First-principles data

LaNbO (P-1) was studied in DFT (r2SCAN), where its total spin moment per formula unit equals 0.00 μB.
Within DFT (r2SCAN), LiCo2Al3O8 (R3m) (remark: another spin order may be lower) is found to have a total spin moment per formula unit of 3.40 μB.
Within DFT (r2SCAN), YCoSi (I4/mmm) is found to have a total spin moment per formula unit of 0.00 μB.
Within DFT-LDA, B2 FeRh is found to have a total spin moment per formula unit of 4.12 μB.
PoTe (R3) was studied in r2SCAN+rVV10, where its total spin moment per formula unit equals 0.00 μB.
Within DFT (r2SCAN), LuCo2Be3 (P6/mmm) is found to have a total spin moment per formula unit of 0.00 μB.
Cs3Te (I-42m) was studied in r2SCAN+rVV10, where its total spin moment per formula unit equals 0.50 μB.
Within r2SCAN+D4, LiYSe2 (I41/amd) is found to have a total spin moment per formula unit of 0.00 μB.
Within DFT (r2SCAN), LuCo2Si2 (I4/mmm) is found to have a total spin moment per formula unit of 0.00 μB.
Fe2Ru3Co4Ni (Pm) was studied in DFT-LDA (remark: another spin order may be lower), where its total spin moment per formula unit equals 8.92 μB.
Within DFT (r2SCAN), Rb3Mn2Br7 (I4/mmm) (remark: not the ground state) is found to have a total spin moment per formula unit of 10.00 μB.
Co4PtRh3 (R3m) was studied in BEEF-vdW (remark: another spin order may be lower), where its total spin moment per formula unit equals 8.37 μB.
VPd2Pt4 (C2/m) was studied in DFT (r2SCAN), where its total spin moment per formula unit equals 1.04 μB.
Within optB86b-vdW, CdMnPI (Cm) is found to have a total spin moment per formula unit of 0.00 μB.
Within DFT (r2SCAN), EuZnSbF (P4/nmm) is found to have a total spin moment per formula unit of 0.00 μB.
Li7V2O2Br9 (C2/m) was studied in r2SCAN+U+rVV10 (remark: the magnetic order is undecided), where its total spin moment per formula unit equals 4.0 μB.
Li2MnScCrO5 (Cc) was studied in DFT (r2SCAN), where its total spin moment per formula unit equals 3.0 μB.
Within DFT (r2SCAN), ZnSi8S (R3m) is found to have a total spin moment per formula unit of 0.00 μB.
Within r2SCAN+U, Pb2FeTaO6 (C2/m) is found to have a total spin moment per formula unit of 0.00 μB.
Within PBEsol+SOC, CoIr5Si3 (I-4m2) (remark: doubtful) is found to have a total spin moment per formula unit of 0.35 μB.
MgMnSTe (P4/mmm) was studied in DFT (PBEsol) (remark: not the ground state), where its total spin moment per formula unit equals 4.53 μB.
Within DFT (r2SCAN), Mg3Pd (P63/mmc) is found to have a total spin moment per formula unit of 0.00 μB.
Within r2SCAN+U, CuO (P4/mbm) is found to have a total spin moment per formula unit of 0.5 μB.
Li2IrGe (F-43m) was studied in DFT (r2SCAN), where its total spin moment per formula unit equals 0.00 μB.